Calculations on the sodium gallium tin fluoride NaGaSn$_{2}$F$_{8}$ (P$\bar{1}$) with r2SCAN yield a volume of the conventional unit cell (12 atoms) of 183.4 Å³ and a volume per atom of 15.28 Å³.
Calculations on the calcium cadmium arsenide CaCd$_{2}$As$_{2}$ (P$\bar{3}$m1) with PBE+D3 yield a volume of the conventional unit cell (5 atoms) of 119.0 Å³ and a volume per atom of 23.80 Å³.
With r2SCAN+U, we obtain for the cadmium neptunium molybdenum oxide Cd$_{2}$NpMoO$_{8}$ (Cmmm) a volume of the conventional unit cell (24 atoms) of 320.2 Å³.
With r2SCAN, we obtain for Mg3Zn4Ga2 (C2/m) a volume of the conventional unit cell of 308.3 Å³ and a number of formula units Z of 2.
With MACE-MPA-0 (machine-learned potential), we obtain for WMoCV (P3m1) a volume of the conventional unit cell (4 atoms) of 52.98 Å³.
With PBEsol, we obtain for diindium trisulfide (I4$_{1}$md) a volume of the conventional unit cell (20 atoms) of 602.5 Å³.
Calculations on Cs$_{3}$H$_{2}$F (Immm) with PET-MAD-S 1.6 (machine-learned potential) yield a volume of the conventional unit cell (Z = 2) of 360.8 Å³.
Calculations on AgBSe$_{2}$ (I$\bar{4}$2d) with SevenNet-l3i5 (machine-learned potential) yield a volume of the conventional unit cell of 312.6 Å³, a number of atoms in the cell of 16 and a volume per atom of 19.54 Å³.
With vdW-DF, we obtain for the Ni-Cu compound NiCu$_{5}$ (C2/m) a volume of the conventional unit cell (Z = 2) of 148.9 Å³.
With r2SCAN, we obtain for the Y-Fe-In compound Y$_{12}$Fe$_{2}$In$_{3}$ (I4/mmm) a volume of the conventional unit cell (34 atoms) of 960.5 Å³.
Calculations on TiGa2 (Cmmm) with PET-OMat-S (machine-learned potential) (remark: doubtful: the cells may differ in a second way, such as a distortion that only some of them made, so their differences needn't come from the stated change) yield a volume of the conventional unit cell (Z = 2) of 96.00 Å³.
Calculations on the rhenium aluminum silicide ReAlSi (I4mm) with r2SCAN+rVV10 yield a volume of the conventional unit cell of 80.40 Å³ and a number of formula units Z of 2.
Calculations on Cd$_{3}$HgSSe$_{3}$ (P3m1) with WC yield a volume of the conventional unit cell of 219.8 Å³, a number of atoms in the cell of 8 and a volume per atom of 27.48 Å³.
Calculations on the copper manganese titanium sulfide Cu$_{2}$MnTiS$_{4}$ (Fmm2) with PBEsol yield a volume of the conventional unit cell (32 atoms) of 590.0 Å³.
With LAK, we obtain for CdCl2-type nickelous iodide a volume of the conventional unit cell (hexagonal axes) of 292.7 Å³, a number of atoms in the cell of 9 and a volume per atom of 32.52 Å³.
Calculations on the Ba-Al compound Ba$_{2}$Al$_{3}$ (Immm) with r2SCAN yield a volume of the conventional unit cell (10 atoms) of 300.3 Å³.
Calculations on the Cu-Al compound CuAl (Pm$\bar{3}$m) with PET-OMat-S (machine-learned potential) yield a volume of the conventional unit cell (Z = 1) of 26.36 Å³ and a volume per atom of 13.18 Å³.
Calculations on the calcium aluminum selenide Ca$_{2}$Al$_{2}$Se$_{5}$ (Ima2) with r2SCAN0 yield a volume of the conventional unit cell (36 atoms) of 876.1 Å³.
With revTPSS, we obtain for HfTi2 (P6/mmm) a volume of the conventional unit cell of 55.38 Å³, a number of atoms in the cell of 3 and a volume per atom of 18.46 Å³.
With PET-OMat-S (machine-learned potential), we obtain for the ruthenium iron silicide RuFe$_{3}$Si$_{4}$ (R3) a volume of the conventional unit cell (hexagonal axes, Z = 3) of 278.8 Å³ and a volume per atom of 11.62 Å³.
Calculations on Zr$_{3}$S$_{3}$SeTe$_{2}$ (Cm) with rVV10 yield a volume of the conventional unit cell of 482.7 Å³ and a number of formula units Z of 2.
Calculations on Tb2TeS (R3m) with r2SCAN yield a volume of the conventional unit cell (hexagonal axes, 12 atoms) of 301.2 Å³.
With PBE+D3(BJ), we obtain for Sn$_{2}$S$_{3}$Se (P3m1) a volume of the conventional unit cell of 140.2 Å³ and a number of formula units Z of 1.
With PBE, we obtain for Al2PAs (P3m1) a volume of the conventional unit cell (4 atoms) of 88.62 Å³.
Calculations on the rhodium tin antimonide Rh$_{4}$SnSb$_{12}$ (Im$\bar{3}$) with r2SCAN yield a volume of the conventional unit cell of 823.1 Å³, a number of formula units Z of 2 and a volume per atom of 24.21 Å³.
With r2SCAN+rVV10, we obtain for the sodium manganese oxide NaMn$_{3}$O$_{6}$ (Cmcm) a volume of the conventional unit cell of 479.2 Å³, a number of atoms in the cell of 40 and a volume per atom of 11.98 Å³.
Calculations on the Pd-Au-Al compound Pd$_{3}$AuAl$_{4}$ (R3) with r2SCAN yield a volume of the conventional unit cell (hexagonal axes) of 355.0 Å³ and a number of atoms in the cell of 24.
Calculations on Rb2KNbO4 (I-42m) with SevenNet-0+D3(BJ) (machine-learned potential) yield a volume of the conventional unit cell (Z = 2) of 371.5 Å³.
Calculations on the Tl-In-Bi compound TlInBi$_{2}$ (P4/mmm) with SCAN yield a volume of the conventional unit cell of 121.7 Å³ and a number of atoms in the cell of 4.
Calculations on SrNiRuSiGe (C2221) with r2SCAN yield a volume of the conventional unit cell (Z = 4) of 360.5 Å³ and a volume per atom of 18.03 Å³.
Calculations on PrNi (Cmcm) with r2SCAN yield a volume of the conventional unit cell of 178.1 Å³ and a number of formula units Z of 4.
Calculations on cubic strontium titanium trioxide with AM05 yield a volume of the conventional unit cell (Z = 1) of 59.52 Å³ and a volume per atom of 11.90 Å³.